Li2GeAs2 in P21/c; r2SCAN; mean Bader charge (Li) 0.87 e; mean Bader charge (Ge) 0.47 e; mean Bader charge (As) -1.11 e
Na2Cu2TeO6 in C2/m; r²SCAN+U; mean Bader charge (Na) 0.88 e; mean Bader charge (Cu) 1.18 e; mean Bader charge (Te) 3.37 e; mean Bader charge (O) -1.25 e
Sn5SbSe7 in Cmcm; r²SCAN+rVV10; mean Bader charge (Sn) 0.97 e; mean Bader charge (Sb) 0.93 e; mean Bader charge (Se) -0.82 e
TiPd2Zn3 in P4mm; r2SCAN; mean Bader charge (Ti) 1.37 e; mean Bader charge (Pd) -0.84 e; mean Bader charge (Zn) 0.11 e